DFT results

Sr₂RhO₃ in Immm, No. 71 by DFT (r2SCAN) => bulk over shear modulus 1.75, longitudinal sound speed 5.81 km/s, transverse sound speed 3.31 km/s, mean sound speed 3.68 km/s, Debye temperature 444 K, minimum lattice thermal conductivity 1.1 W/(m K)
Y₂CoRuZn in Imm2, No. 44 by DFT (r2SCAN) (remark: metallic, and in good metals electrons carry most of the heat) => bulk over shear modulus 3.01, longitudinal sound speed 4.47 km/s, transverse sound speed 2.15 km/s, mean sound speed 2.42 km/s, Debye temperature 268 K, minimum lattice thermal conductivity 0.68 W/(m K)
Y4Mn7Ge6 in Im-3m by DFT (r2SCAN) (remark: metallic, and in good metals electrons carry most of the heat) => bulk over shear modulus 1.39, longitudinal sound speed 5.05 km/s, transverse sound speed 3.06 km/s, mean sound speed 3.38 km/s, Debye temperature 382 K, minimum lattice thermal conductivity 0.90 W/(m K)
Y₃Fe₂Ge₄ in C2/m, No. 12 by DFT (r2SCAN) (remark: metallic, and in good metals electrons carry most of the heat) => bulk over shear modulus 1.80, longitudinal sound speed 4.97 km/s, transverse sound speed 2.81 km/s, mean sound speed 3.12 km/s, Debye temperature 346 K, minimum lattice thermal conductivity 0.81 W/(m K)
Y₅BiTe₅ in C2/m, No. 12 by r2SCAN+rVV10 (remark: metallic, and in good metals electrons carry most of the heat) => bulk over shear modulus 1.61, longitudinal sound speed 3.95 km/s, transverse sound speed 2.30 km/s, mean sound speed 2.55 km/s, Debye temperature 240 K, minimum lattice thermal conductivity 0.48 W/(m K)
CsGa₂P₅O₁₆ in Pc, No. 7 by DFT (r2SCAN) => bulk over shear modulus 1.57, longitudinal sound speed 5.73 km/s, transverse sound speed 3.36 km/s, mean sound speed 3.73 km/s, Debye temperature 464 K, minimum lattice thermal conductivity 1.2 W/(m K)
In₂BiP in I4̄2d, No. 122 by r2SCAN+rVV10 => bulk over shear modulus 2.14, longitudinal sound speed 3.64 km/s, transverse sound speed 1.95 km/s, mean sound speed 2.18 km/s, Debye temperature 206 K, minimum lattice thermal conductivity 0.43 W/(m K)
Y₈As₃PS₄ in R3̄m, No. 166 by DFT (r2SCAN) (remark: metallic, and in good metals electrons carry most of the heat) => bulk over shear modulus 1.49, longitudinal sound speed 5.80 km/s, transverse sound speed 3.45 km/s, mean sound speed 3.82 km/s, Debye temperature 402 K, minimum lattice thermal conductivity 0.88 W/(m K)
Ca₂LaCu₄Ga₂ in C2/m, No. 12 by DFT (r2SCAN) (remark: metallic, and in good metals electrons carry most of the heat) => bulk over shear modulus 2.29, longitudinal sound speed 4.30 km/s, transverse sound speed 2.26 km/s, mean sound speed 2.53 km/s, Debye temperature 277 K, minimum lattice thermal conductivity 0.66 W/(m K)
BaIr₁₂B₆ in R3̄m, No. 166 by DFT (r2SCAN) (remark: metallic, and in good metals electrons carry most of the heat) => bulk over shear modulus 2.84, longitudinal sound speed 4.92 km/s, transverse sound speed 2.41 km/s, mean sound speed 2.71 km/s, Debye temperature 341 K, minimum lattice thermal conductivity 0.97 W/(m K)
Pr₂Ti₂O₅S₂ in I4/mmm, No. 139 by DFT (r2SCAN) => bulk over shear modulus 2.23, longitudinal sound speed 6.54 km/s, transverse sound speed 3.46 km/s, mean sound speed 3.87 km/s, Debye temperature 458 K, minimum lattice thermal conductivity 1.2 W/(m K)
HfPd4Au3 in I4/mmm by DFT (r2SCAN) (remark: metallic, and in good metals electrons carry most of the heat) => bulk over shear modulus 3.58, longitudinal sound speed 3.93 km/s, transverse sound speed 1.77 km/s, mean sound speed 2.00 km/s, Debye temperature 234 K, minimum lattice thermal conductivity 0.64 W/(m K)
hcp La in P63/mmc by DFT (r2SCAN) (remark: metallic, and in good metals electrons carry most of the heat) => bulk over shear modulus 3.43, longitudinal sound speed 2.33 km/s, transverse sound speed 1.07 km/s, mean sound speed 1.20 km/s, Debye temperature 107 K, minimum lattice thermal conductivity 0.22 W/(m K); vs experimental value: La (hexagonal): Debye temperature 140 K (approximate); La (α, P63/mmc): longitudinal speed of sound 2770 m/s, transverse speed of sound 1540 m/s
Sc₄SiTe₂Se in P2/m, No. 10 by DFT (r2SCAN) (remark: metallic, and in good metals electrons carry most of the heat) => bulk over shear modulus 1.54, longitudinal sound speed 5.31 km/s, transverse sound speed 3.14 km/s, mean sound speed 3.47 km/s, Debye temperature 364 K, minimum lattice thermal conductivity 0.80 W/(m K)
Ba2Ag4Zn3Al in P-4m2 by DFT (r2SCAN) (remark: metallic, and in good metals electrons carry most of the heat) => bulk over shear modulus 4.86, longitudinal sound speed 3.17 km/s, transverse sound speed 1.27 km/s, mean sound speed 1.44 km/s, Debye temperature 150 K, minimum lattice thermal conductivity 0.39 W/(m K)
Co₂₁Ge₂B₆ in Fm3̄m, No. 225 by DFT (r2SCAN) (remark: metallic, and in good metals electrons carry most of the heat) => bulk over shear modulus 2.71, longitudinal sound speed 6.44 km/s, transverse sound speed 3.20 km/s, mean sound speed 3.60 km/s, Debye temperature 503 K, minimum lattice thermal conductivity 1.6 W/(m K)